Simulation summary

At the DFT (r2SCAN) level, Cr2CoRh (Pmmm) shows a total spin moment of 0.00 μB per formula unit. At the HLE17 level, IrCo3Ni (Imm2) shows a total spin moment of 0.00 μB per formula unit. At the DFT (r2SCAN) level, Fe14CoGe (Cmmm) shows a total spin moment of 38.61 μB per formula unit. According to DFT (r2SCAN), CsCaRh4As4 (P4/mmm) has a total spin moment of 0.00 μB per formula unit. At the DFT-PBEsol level, Cs4CrS4 (I-42m) (remark: another spin order may be lower) shows a total spin moment of 2.00 μB per formula unit. At the rev-vdW-DF2 level, HfMoSn2Se8 (C2/m) (remark: another spin order may be lower) shows a total spin moment of 0.56 μB per formula unit. According to r2SCAN+rVV10, GaTaO4 (P21) has a total spin moment of 0.00 μB per formula unit. At the DFT (r2SCAN) level, Cs2Pd3ZrF12 (R-3m) shows a total spin moment of 2.00 μB per formula unit. At the DFT (r2SCAN) level, Ba3Sc4O9 (R-3c) shows a total spin moment of 0.00 μB per formula unit. At the r2SCAN+U level, CsK2YbCr2O8 (Cm) shows a total spin moment of 1.00 μB per formula unit. According to DFT (r2SCAN), Ta4ZnB (P4/mcc) has a total spin moment of 0.00 μB per formula unit. According to DFT (r2SCAN), BaCo2AsP (I4mm) (remark: the magnetic order is undecided) has a total spin moment of 1.12 μB per formula unit. At the DFT-PBE level, NaNiF3 (Pnma) shows a total spin moment of 0.00 μB per formula unit. At the DFT (r2SCAN) level, CsSr3Ni8Ge2As6 (P4/mmm) shows a total spin moment of 0.00 μB per formula unit. According to DFT (r2SCAN), La2MgSnO6 (P2_1/c) has a total spin moment of 0.00 μB per formula unit. According to DFT (r2SCAN), HfBe2Ge2 (P-3m1) has a total spin moment of 0.00 μB per formula unit.